DFT results

* BiNbO₆Sn₂ [Pmm2]: r²SCAN+rVV10 unit cell volume 161.1 Å³, number of formula units Z 1
* PtCu3 [Pm-3m]: GGA-PBEsol unit cell volume 49.40 Å³, number of formula units Z 1
* In₇P₃Sb₄ [Imm2]: GGA-PBE unit cell volume (Z = 2) 893.8 Å³
* ClCs₂NRb₂ [Pm]: GGA-PBEsol unit cell volume (12 atoms) 440.1 Å³
* CoAgAl2 [P4/mmm]: PET-OMat-S (machine-learned potential) unit cell volume 56.29 Å³, number of atoms in the cell 4
* A15 V3Ir [Pm-3n]: GGA-PBEsol unit cell volume 106.4 Å³, number of atoms in the cell 8
* CdCuO₃Sn [Pmm2]: MACE-MPA-0 (machine-learned potential) unit cell volume 220.6 Å³, number of atoms in the cell 12
* SbSn₂ [I4/mmm]: r²SCAN+rVV10 unit cell volume 162.5 Å³, number of atoms in the cell 6
* CuSbTi [F-43m]: r²SCAN+rVV10 unit cell volume 222.8 Å³, number of atoms in the cell 12, volume per atom 18.57 Å³
* Pb2Sn3HgS6 [Cm]: GGA-PBEsol unit cell volume 581.9 Å³, number of atoms in the cell 24, volume per atom 24.25 Å³
* Cl₂FRbSn [P2₁/m]: r²SCAN+rVV10 unit cell volume (Z = 2) 253.8 Å³
* tetragonal SiU₃: r²SCAN unit cell volume (16 atoms) 302.8 Å³